compound, space group, theory, remark, magnetic moment [μB/formula unit]
FePtSb, "P-62m, no. 189", LAK, another spin order may be lower, 3.01
CaGaGeN3, "Cc, no. 9", DFT (r2SCAN), -, 0.00
As2PtSr4, "I-42d, no. 122", DFT (r2SCAN), -, 0.00
CrNi5, "Cmmm, no. 65", DFT (LDA), -, 0.84
Nd4SbTe3, I4/mmm, r2SCAN+rVV10, 4f moments left out, 0.00
LiBaBr3, Ama2, r2SCAN+rVV10, -, 0.00
Bi2IO4Y, "P4/mmm, no. 123", HSE06+D3, -, 0.00
Cl2Hg7O6, "P-1, no. 2", r2SCAN+D4, -, 0.00
Cl2CoH4O2, "Immm, no. 71", PBE+U, other calculations of this phase find no net moment, 3.00
Tl2S3, C2/c, DFT (r2SCAN), -, 0.00
As2CrMn, "Pmn21, no. 31", HSE12, -, 6.52
FeLiO7V2, "Cc, no. 9", r2SCAN+U, -, 0.00
TiNiP8, P-31c, DFT-PBEsol, -, 0.00
IrNiPd3, "Cm, no. 8", DFT (LDA), -, 0.01
Bi8K2Se13, "C2/m, no. 12", r2SCAN+rVV10, -, 0.00
BaO3Te, "P21/m, no. 11", DFT-PBE, -, 0.00
Cr2HfN4Zr, "P2/m, no. 10", DFT-PBE, another spin order may be lower, 4.05
CrNp3Rb3Se8, "R-3m, no. 166", r2SCAN+rVV10, -, 14.00
CsGe4Li12Na3O16, "I4/m, no. 87", DFT (r2SCAN), -, 0.00
Cr4LaMn3O12, "C2/c, no. 15", r2SCAN+U, -, 24.0
As2O7Ti, "C2/c, no. 15", r2SCAN+rVV10, -, 0.00
FeGe3KO8, "P-1, no. 2", PBE+U, -, 0.00
CsPt4Zn2, "P4/mmm, no. 123", DFT-PBE, -, 0.00
LaMnRuSi2, "I-4m2, no. 119", hybrid DFT (HSE06), -, 2.80
Ca6MnO8, "Fm-3m, no. 225", hybrid DFT (HSE06), the magnetic order is undecided, 0.00
B2Co3Ho, "P6/mmm, no. 191", LDA+U, other calculations of this phase find no net moment, 4.00
CuCoRhF6, P312, DFT (r2SCAN), another spin order may be lower, 3.00
C5GeSnV5, "Pmm2, no. 25", DFT (r2SCAN), another spin order may be lower, 3.22
AgK2Sb, "Cmcm, no. 63", DFT (r2SCAN), -, 0.00
Co2NiS4, "Fd-3m, no. 227", DFT (r2SCAN), -, 0.00
CoFe2MnNi8, "Pmm2, no. 25", DFT-PBE, another spin order may be lower, 15.58
RuSn2Tm, "Cmcm, no. 63", DFT (r2SCAN), 4f moments left out, 0.00